CoCuAg8 (Cmmm) by r2SCAN meta-GGA (remark: not the ground state) → magnetic moment 1.98 μB/formula unit
tetracalcium trialuminate (I4̄3m, cubic) by HSEsol → net magnetic moment 0.00 μB per formula unit
RhGeAs (P2₁/c, monoclinic) by r2SCAN+rVV10 → total spin moment per formula unit 0.00 μB
LiAg2Cl4 (Imma) by r2SCAN meta-GGA → net moment 0.00 μB per formula unit